Calculated properties

Compound & Symmetry & Functional & Unit cell volume [Å³] & Number of formula units Z \\
\hline
monoclinic PbCd3Se4 & Cm, monoclinic & r²SCAN & 471.1 & 2 \\